Crystal; Symmetry; Theory; Result
Sc2TiNbGe2; P-4m2; MACE-MPA-0 (machine-learned potential); cell volume (Z = 1) 111.2 Å³
BaMgGe; No. 129; PBE; "cell volume 175.0 Å³; number of atoms in the cell 6; volume per atom 29.17 Å³"
Au5Sb; C2/m; r2SCAN; cell volume (Z = 2) 225.7 Å³
Li3Cd; Fm-3m; LDA; "cell volume 264.7 Å³; number of formula units Z 4"